DFT results

Calculations on Rb$_2$CaUSe$_4$ (P2/m) with r2SCAN+rVV10 yield an absolute local spin moment on U including SOC of 1.88 μ_B and a net spin moment with SOC of 1.91 μB per formula unit.
With r2SCAN+U, we obtain for La$_2$U$_2$O$_7$ (Fd$\bar{3}$m) an absolute local spin moment on U including SOC of 1.54 μ_B and a net spin moment with SOC of 3.80 μB per formula unit.
With r2SCAN+U, we obtain for Sc$_6$NpO$_{12}$ (R$\bar{3}$) an absolute local spin moment on Np including SOC of 0.96 μ_B and a net spin moment with SOC of 0.94 μB per formula unit.
Calculations on Ta$_5$Mn$_6$Al (Immm) with DFT (r2SCAN) yield an absolute local spin moment on Ta including SOC of 0.15 μ_B and a net spin moment with SOC of 1.73 μB per formula unit.
Calculations on CsTi$_2$OTe$_2$ (P4/mmm) with r2SCAN+rVV10 yield an absolute local spin moment on Ti including SOC of 0.65 μ_B.
Calculations on MnIn2SnI6 (R3) with r2SCAN+U+rVV10 yield an absolute local spin moment on Mn including SOC of 4.59 μ_B.
Calculations on Sc$_2$HfZn (P4/mmm) with DFT (r2SCAN) yield an absolute local spin moment on Hf including SOC of 0.14 μ_B.
With r2SCAN+U+rVV10, we obtain for Tl$_2$AgMnCl$_6$ (I4/m) an absolute local spin moment on Ag including SOC of 0.22 μ_B, an absolute local spin moment on Mn including SOC of 4.13 μ_B and a net spin moment with SOC of 4.00 μB per formula unit.
Calculations on Rb5PuO4 (P-1) with r2SCAN+rVV10 yield an absolute local spin moment on Pu including SOC of 3.29 μ_B.
Calculations on CoIr$_4$Ga$_5$ (P4/mmm) with DFT (r2SCAN) yield an absolute local spin moment on Co including SOC of 1.10 μ_B.
Calculations on BaAg$_2$U$_2$S$_7$ (I4/mmm) with r2SCAN+rVV10 yield an absolute local spin moment on U including SOC of 1.16 μ_B.
With DFT (r2SCAN), we obtain for TiTaMoCo (F-43m) an absolute local spin moment on Co including SOC of 1.13 μ_B.
Calculations on Ta5Mo4Ni (P4/mmm) with DFT (r2SCAN) yield an absolute local spin moment on Ni including SOC of 0.50 μ_B.
Calculations on NbFeRhIr (I-4m2) with DFT (r2SCAN) yield an absolute local spin moment on Fe including SOC of 3.06 μ_B.
Calculations on K$_2$VW$_3$O$_{12}$ (C2/m) with r2SCAN+U yield an absolute local spin moment on V including SOC of 0.78 μ_B.
Calculations on CrAuS2 (R3m, No. 160) with DFT (r2SCAN) yield an absolute local spin moment on Cr including SOC of 2.74 μ_B.